Calculations on SrMgAg (P4/nmm, #129) with LDA yield a unit cell volume of 155.4 Å³, a number of formula units Z of 2 and a volume per atom of 25.89 Å³.
Calculations on Zn3GeS4 (Pmm2, #25) with N12 yield a unit cell volume (8 atoms) of 168.2 Å³.
With r2SCAN, we obtain for HgGeF6 (R-3, #148) a unit cell volume (hexagonal axes) of 321.3 Å³ and a number of atoms in the cell of 24.
With SevenNet-l3i5 (machine-learned potential), we obtain for vanadium(IV) oxide (I41/amd, #141) a unit cell volume (12 atoms) of 138.0 Å³ and a volume per atom of 11.50 Å³.
Calculations on bcc argon with LDA yield a unit cell volume of 61.37 Å³ and a number of atoms in the cell of 2.
Calculations on Zn5S3Se2 (Immm, #71) with MACE-MPA-0 (machine-learned potential) yield a unit cell volume of 352.7 Å³ and a number of formula units Z of 2.
Calculations on ZrMoTe8 (P422, #89) with LDA yield a unit cell volume (Z = 1) of 288.1 Å³ and a volume per atom of 28.81 Å³.
Calculations on FeB-type hafnium monosilicide with r2SCAN-L yield a unit cell volume (8 atoms) of 136.0 Å³.
Calculations on Pt7AuO16 (C2/m, #12) with r2SCAN yield a unit cell volume of 520.8 Å³ and a number of atoms in the cell of 48.
With PET-OMat-S (machine-learned potential), we obtain for Ru2Al9 (P21/c, #14) a unit cell volume (Z = 2) of 362.7 Å³.
With r2SCAN, we obtain for BaPtNiAl5 (Imm2, #44) a unit cell volume (Z = 2) of 306.4 Å³.
Calculations on Zr4Ti2VBi (Amm2, #38) with r2SCAN yield a unit cell volume of 329.1 Å³ and a number of atoms in the cell of 16.
Calculations on AlNO4 (P3121, #152) with PBEsol yield a unit cell volume (Z = 3) of 176.8 Å³.
With r2SCAN, we obtain for LaAcPa2O8 (I-4m2, #119) a unit cell volume of 345.6 Å³ and a number of atoms in the cell of 24.
Calculations on Ge5SnS4Se2 (P-3m1, #164) with HISS yield a unit cell volume of 258.8 Å³ and a number of formula units Z of 1.
Calculations on Ti5WGa2 (I4/mmm) with HSE06 yield a unit cell volume (Z = 2) of 256.4 Å³ and a volume per atom of 16.02 Å³.
Calculations on YInAl2 (P4/mmm, #123) with HSEsol yield a unit cell volume of 81.17 Å³ and a number of atoms in the cell of 4.
Calculations on TaNb3SbN3 (Cm, #8) with HSE06 yield a unit cell volume (Z = 2) of 227.6 Å³ and a volume per atom of 14.23 Å³.
Calculations on K6Cl5Br (Cmmm, #65) with PET-OMAD-S (machine-learned potential) yield a unit cell volume of 644.4 Å³ and a number of formula units Z of 2.
Calculations on chalcopyrite lithium indium ditelluride with PBE0 yield a unit cell volume (16 atoms) of 529.6 Å³.
With r2SCAN+rVV10, we obtain for Cs3Rb3Sr4Nb2O12 (C2/m, #12) a unit cell volume of 856.3 Å³, a number of atoms in the cell of 48 and a volume per atom of 17.84 Å³.
Calculations on FeSi-type ruthenium monosilicide with PET-MAD-S 1.6 (machine-learned potential) yield a unit cell volume (Z = 4) of 104.9 Å³.
With r2SCAN, we obtain for VMo2P (P42/mmc, #131) a unit cell volume (8 atoms) of 108.9 Å³.
Calculations on MnFe3 (P2/m, #10) with PBEsol yield a unit cell volume of 43.09 Å³ and a number of formula units Z of 1.